First-principles data

Formula, Symmetry, Case, Functional, Result
MnAlF5, C2/c, -, r²SCAN+U, CB effective mass m_e* at 2° from the a* direction 0.64 m0; effective electron mass m*_e (⊥ to that direction) 0.57 m0
rhombohedral Y3Zr9Pt9Au3Sb16, #160, -, r²SCAN, theoretical E_P at the smallest direct gap 0.05 eV
Ca4Ru, Ibam, -, r²SCAN+rVV10, reflectivity for light of wavelength 450 nm 51 %; reflectivity for light of wavelength 550 nm 55 %; reflectivity for light of wavelength 633 nm 58 %; reflectivity for light of wavelength 650 nm 57 %
monoclinic Sc8Se3S4, #12, -, r²SCAN, Sc-3d N(E_F) per eV per Sc atom 0.75; Se-4p N(E_F) per eV per Se atom 0.051; S-3p N(E_F) per eV per S atom 0.039
trigonal BaMgNiF6, #163, "(10-10) surface plane, outermost layer half a layer of Ba2F4, subsurface MgNi", r²SCAN+U, surface energy 0.7 J/m^2
LiCuF4, P21/c, -, r²SCAN, net spin moment 0.0 μ_B/atom
monoclinic Li3Er2BiS6, #12, -, r²SCAN, energy separation ΔE to the next valence band 0.25 eV
Co6NiSi7, C2/m, -, HISS, density of electronic states g(E) within roughly 0.4 eV on either side of the Fermi level 0.149 states/eV per atom; spin polarization around the Fermi energy -7.94 %; max. atomic spin moment m_s 1.142 Bohr magnetons